| Compound | Space group | System | Method | Remark | Defect formation energy E^f for a mid-gap Fermi level [eV] |
|---|---|---|---|---|---|
| ordered Ge0.25Si0.75 | P-4m2, no. 115 | aluminum on the germanium site, in the growth that favours it most | r²SCAN with HSE06 band edges | - | 0.72 |
| YP5 | P21/m, no. 11 | carbon on the phosphorus site, site 4f at 0.38 0.59 0.05, in the growth that favours it most | r²SCAN with HSE06 band edges | - | 2.27 |
| Li7TaO6 | R3 | interstitial H, in the growth that favours it most | r²SCAN with HSE06 band edges | - | 0.45 |
| CdZnTe2 | P-4m2 | interstitial Te, in the growth that favours it most | r²SCAN+rVV10 with HSE06 band edges | - | 1.78 |
| Ge-I | - | fluorine at an interstitial site, in the growth that favours it most | r²SCAN with HSE06 band edges | further charges may be stable | 1.20 |
| sinoite (Si2ON2) | - | tin on the silicon site, in the growth that favours it most | r²SCAN with HSE06 band edges | - | 3.05 |
| Ga2MgSiN4 | I-42m, no. 121 | magnesium-on-gallium antisite, in the growth that favours it most | r²SCAN with HSE06 band edges | further charges may be stable | 0.67 |
| ZrP2S6 | P42/m, no. 84 | arsenic on the sulfur site, site 4j at 0.18 0.84 0, in the growth that favours it most | r²SCAN with HSE06 band edges | - | 1.44 |
| 21R-SiC | R3m, no. 160 | silicon self-interstitial, in the growth that favours it most | r²SCAN with HSE06 band edges | further charges may be stable | 7.65 |
| Cu2AgPSe4 | I-42m, no. 121 | silver vacancy, in the growth that favours it most | r²SCAN with HSE06 band edges | - | -0.26 |
| AgBaSb | P63/mmc, no. 194 | hydrogen at an interstitial site, in the growth that favours it most | r²SCAN+rVV10 with HSE06 band edges | - | 0.74 |
| zincblende MgTe | - | praseodymium on the magnesium site, in the growth that favours it most | r²SCAN+rVV10 with HSE06 band edges | further charges may be stable | 1.02 |
| scheelite-type BaMoO4 | I41/a | Cl on O's site, in the growth that favours it most | r²SCAN with HSE06 band edges | - | 1.11 |
| SnHgCu2SeS3 | Cm, no. 8 | fluorine on the sulfur site, site 2a at 0.89 0 0.77, in the growth that favours it most | r²SCAN with HSE06 band edges | further charges may be stable | 0.92 |
| GaAl3O6 | P-1 | Ga vacancy, in the growth that favours it most | r²SCAN with HSE06 band edges | further charges may be stable | 4.55 |
| Zn2MoO7Te | P21, no. 4 | tellurium-on-zinc antisite, site 2a at 0.02 0 0.26, in the growth that favours it most | r²SCAN with HSE06 band edges | further charges may be stable | 0.90 |
| rock-salt CaS | Fm-3m | Mg on Ca's site, in the growth that favours it most | r²SCAN with HSE06 band edges | - | 0.34 |
| Pb2B2O5 | P1, no. 1 | oxygen self-interstitial, in the growth that favours it most | r²SCAN with HSE06 band edges | further charges may be stable | 1.46 |
| SrO3 | Aea2 | Sr vacancy, in equilibrium with the phases into which the crystal would decompose | r²SCAN with HSE06 band edges | further charges may be stable | 0.32 |
| theta-AlF3 | - | lithium at an interstitial site, in the growth that favours it most | r²SCAN with HSE06 band edges | further charges may be stable | -1.16 |
| gamma-WO3 | - | copper at an interstitial site, in the growth that favours it most | r²SCAN with HSE06 band edges | further charges may be stable | -1.46 |
| Cd2GeSiAs4 | I-4, no. 82 | aluminum on the silicon site, in the growth that favours it most | r²SCAN+rVV10 with HSE06 band edges | - | 0.20 |
| AlInCu2Se4 | I-42m, no. 121 | fluorine on the selenium site, in the growth that favours it most | r²SCAN with HSE06 band edges | - | 1.82 |
| Be2Ge2AsP3 | C2, no. 5 | lithium on the beryllium site, in the growth that favours it most | r²SCAN with HSE06 band edges | - | 1.06 |
| wurtzite-derived CdGeN2 | - | indium on the cadmium site, in equilibrium with the phases into which the crystal would decompose | r²SCAN with HSE06 band edges | - | -1.16 |
| Al2CuAgTe4 | I-42m, no. 121 | magnesium on the aluminum site, in the growth that favours it most | r²SCAN+rVV10 with HSE06 band edges | further charges may be stable | -0.12 |
| ZrHfCa2O6 | P21/c, no. 14 | calcium vacancy, in the growth that favours it most | r²SCAN with HSE06 band edges | further charges may be stable | 0.44 |
| AgTmSe2 | P212121, no. 19 | zirconium on the thulium site, in the growth that favours it most | r²SCAN with HSE06 band edges | - | 0.88 |
| GeNb2Te4 | P21/c | Br on Te's site, site 4e at 0.37 0.74 0.12, in the growth that favours it most | r²SCAN+rVV10 with HSE06 band edges | - | 1.05 |
| PtFeTi2Sb2 | I-42d, no. 122 | germanium on the antimony site, in the growth that favours it most | r²SCAN with HSE06 band edges | - | 0.24 |
| AlPd2Ti2Sb | I-42d, no. 122 | oxygen on the antimony site, in the growth that favours it most | r²SCAN with HSE06 band edges | further charges may be stable | 5.44 |
| HgLiCsTe2 | I-4m2, no. 119 | barium on the cesium site, in the growth that favours it most | r²SCAN+rVV10 with HSE06 band edges | - | 0.53 |